HSE06 hybrid DFT predicts that orthorhombic Cu2MgSiS4 in No. 31 has a conventional cell volume of 303.7 Å³, a number of formula units Z of 2 and a volume per atom of 18.98 Å³.

DFT (PBEsol) gives tetragonal Zn2NCl in No. 115 a conventional cell volume (4 atoms) of 67.89 Å³ and a volume per atom of 16.97 Å³.

PET-MAD-S 1.6 (machine-learned potential) predicts that Cu4Zn2Sn2Se7S in P1 has a conventional cell volume of 364.2 Å³, a number of formula units Z of 1 and a volume per atom of 22.76 Å³.

r²SCAN+U gives Li5Fe4O9 in P1 a conventional cell volume of 196.2 Å³ and a number of atoms in the cell of 18.

r²SCAN+D3(BJ) predicts that ZrTiVSe6 in Cm has a conventional cell volume of 417.7 Å³ and a number of atoms in the cell of 18.

r2SCAN meta-GGA gives rhombohedral HfSiC2 in No. 160 a conventional cell volume (hexagonal axes) of 157.1 Å³ and a number of atoms in the cell of 12.

r2SCAN meta-GGA gives monoclinic Ir3Ni7 in No. 12 a conventional cell volume (Z = 2) of 232.8 Å³.

DFT (PBEsol) predicts that CoPt3Cu4 in C2 (remark: doubtful: it relaxed to a cell whose proportions differ from the given one's by over 8%) has a conventional cell volume of 204.0 Å³ and a number of atoms in the cell of 16.

optB88-vdW gives orthorhombic HfNbTa2Ge2 in No. 63 a conventional cell volume (Z = 4) of 434.7 Å³.

r2SCAN meta-GGA predicts that rhombohedral Ti2TaMo2 in No. 166 has a conventional cell volume (hexagonal axes, Z = 3) of 246.2 Å³ and a volume per atom of 16.41 Å³.

HSE06 hybrid DFT predicts that CdSnWO6 in P42nm has a conventional cell volume (18 atoms) of 222.3 Å³.

r2SCAN meta-GGA predicts that tetragonal Cu2Ag5 in No. 139 has a conventional cell volume (Z = 2) of 219.0 Å³.

DFT (PBEsol) predicts that Ti6N in P-31m has a conventional cell volume (7 atoms) of 104.7 Å³ and a volume per atom of 14.95 Å³.

r2SCAN meta-GGA predicts that tetragonal Ta2NbPd2 in No. 139 has a conventional cell volume (Z = 2) of 167.1 Å³.

r2SCAN meta-GGA predicts that Ti4BN3 in Cmcm has a conventional cell volume (Z = 4) of 312.0 Å³.

HSE06 hybrid DFT predicts that cubic LiRuPdIn in No. 216 has a conventional cell volume of 240.7 Å³ and a number of formula units Z of 4.